Computed values

According to r2SCAN, MgPd5Si2 (space group Immm) has an unscreened Drude ħω_p of 4.31 eV, a smallest principal Drude plasma energy ħω_p of 3.65 eV, an energy of the lowest-lying plasmon of 16.14 eV, a localized surface plasmon resonance quality factor −ε_1/ε_2 at 633 nm of 0.24, a solar absorptance of an opaque sample of 38 % and a visible light transmittance of a 10 nm film of 25 %. According to r2SCAN, Ag4Sc2Si4Y (space group Immm) has an unscreened Drude ħω_p of 2.89 eV, a smallest principal Drude plasma energy ħω_p of 2.02 eV, an energy of the lowest-lying plasmon of 14.37 eV, a solar absorptance of an opaque sample of 50 %, a visible light transmittance of a 10 nm film of 21 % and a spectral extent of optical hyperbolicity of 0.00 eV. At the r2SCAN level, Ir8Ni2V (space group C2/m) shows an unscreened Drude ħω_p of 4.08 eV, a smallest principal Drude plasma energy ħω_p of 3.92 eV, a localized surface plasmon resonance quality factor −ε_1/ε_2 at 633 nm of 0.53, a solar absorptance of an opaque sample of 24 %, a visible light transmittance of a 10 nm film of 9 % and a spectral extent of optical hyperbolicity of 0.00 eV. At the r2SCAN level, Ga5IrRu4 (space group P4/mmm) shows an unscreened Drude ħω_p of 6.63 eV, a smallest principal Drude plasma energy ħω_p of 5.87 eV, an energy of the lowest-lying plasmon of 19.72 eV, a solar absorptance of an opaque sample of 39 %, a visible light transmittance of a 10 nm film of 42 % and a spectral extent of optical hyperbolicity of 0.00 eV.